{"formula": "BaLaCuO4", "sg": "I4mm, no. 107", "xc": "r²SCAN", "total magnetic moment [μB per formula unit]": 0.00}
{"formula": "Li2BaCrO4", "sg": "I-42m, no. 121", "xc": "LC-ωPBE", "remark": "another spin order may be lower", "total magnetic moment per formula unit [μB]": 2.0}
{"formula": "BaY3InSi2", "sg": "Pmmn, no. 59", "xc": "GGA-PBEsol", "magnetic moment [μB per formula unit]": 0.00}
{"formula": "Mo4ReC5", "sg": "P-6m2, no. 187", "xc": "r²SCAN", "net moment [μB per formula unit]": 0.00}
{"formula": "InSnGeTe", "sg": "R-3m, no. 166", "xc": "r²SCAN+rVV10", "magnetic moment [μB/formula unit]": 0.00}
{"formula": "indium sesquitelluride (In2Te3)", "sg": "Imm2, no. 44", "xc": "r²SCAN+rVV10", "net magnetic moment per formula unit [μB]": 0.00}
{"formula": "niobium oxydiiodide (NbOI2)", "sg": "C2, no. 5", "xc": "r²SCAN", "net moment [μB per formula unit]": 0.00}
{"formula": "La12Co6Te", "sg": "Im-3, no. 204", "xc": "r²SCAN", "net moment [μB per formula unit]": 0.61}
{"formula": "Ti13B12", "sg": "Cmmm, no. 65", "xc": "r²SCAN", "magnetic moment [μB/formula unit]": 0.00}
{"formula": "ZnCrO(AsO4)", "sg": "Pnma", "xc": "r²SCAN+U", "net magnetic moment per formula unit [μB]": 3.00}
{"formula": "chromic anhydride (CrO3)", "sg": "Ama2, no. 40", "xc": "r²SCAN", "magnetic moment [μB/formula unit]": 0.00}
{"formula": "TiMnFePt", "sg": "Pmmm, no. 47", "xc": "GGA-PBEsol", "remark": "another spin order may be lower", "total magnetic moment [μB per formula unit]": 4.34}
{"formula": "K2TiS3", "sg": "Cmcm, no. 63", "xc": "HSEsol", "magnetic moment [μB per formula unit]": 0.00}
{"formula": "titanium(II) chloride (TiCl2)", "sg": "P-3m1, no. 164", "xc": "r²SCAN+U", "total spin moment [μB per formula unit]": 0.00}
{"formula": "Co9Al2Ge", "sg": "P-3m1, no. 164", "xc": "vdW-DF2", "remark": "another spin order may be lower", "net moment per formula unit [μB]": 10.71}
{"formula": "Co6NiAgCu4", "sg": "Cm, no. 8", "xc": "GGA-PBEsol", "remark": "another spin order may be lower", "total magnetic moment [μB/formula unit]": 10.40}